DFT results

At the DFT (PBEsol) level, w-BN (-1.6% biaxial strain in the (11-20) plane) shows a Poisson's ratio (Voigt–Reuss–Hill average) of 0.139, a vL (polycrystal) of 16.41 km/s, a transverse sound velocity vt of the polycrystalline aggregate of 10.63 km/s and a θD from the mean sound velocity of 1942 K. As measured, unstrained BN (cubic, F-43m) has a Poisson's ratio of 0.12. As measured, unstrained BN (wurtzite, P63mc) has a longitudinal speed of sound of 16000 m/s (orientational average, inelastic X-ray scattering), a transverse speed of sound of 11450 m/s (orientational average, inelastic X-ray scattering) and a Debye temperature of 1400 K (300 K). According to DFT (PBEsol), 3C-SiC (F-43m) (-1.6% uniaxial strain along [110]) has a Poisson's ratio (Voigt–Reuss–Hill average) of 0.179, a vL (polycrystal) of 12.18 km/s, a transverse sound velocity vt of the polycrystalline aggregate of 7.617 km/s and a θD from the mean sound velocity of 1151 K. When unstrained SiC (3C, F-43m) is measured, the Debye temperature is 1200 K. When unstrained SiC (cubic, F-43m) is measured, the longitudinal speed of sound is 11.2 km/s. When unstrained SiC (phase not stated) is measured, the transverse speed of sound is 7.6 km/s (macroscopically isotropic). When unstrained SiC (β, F-43m) is measured, the Poisson's ratio is 0.19. At the PET-OMAD-S (machine-learned potential) level, GaP shows a Poisson's ratio (Voigt–Reuss–Hill average) of 0.260, a vL (polycrystal) of 5.761 km/s, a transverse sound velocity vt of the polycrystalline aggregate of 3.281 km/s and a θD from the mean sound velocity of 399.3 K. In experiments on it, the Poisson's ratio is 0.31 (single crystal), the longitudinal speed of sound is 6.3 km/s, the transverse speed of sound is 3.75 km/s and the Debye temperature is 446 K (sphalerite). According to DFT (PBEsol), W2CSi (Pmm2) has a Poisson's ratio (Voigt–Reuss–Hill average) of 0.333, a vL (polycrystal) of 5.491 km/s, a transverse sound velocity vt of the polycrystalline aggregate of 2.750 km/s and a θD from the mean sound velocity of 391.5 K.